At the PBEsol+DMFT level, orthorhombic AlGeSiTi2 (Imm2) shows a Sommerfeld coefficient of 7.145 mJ/(mol K²).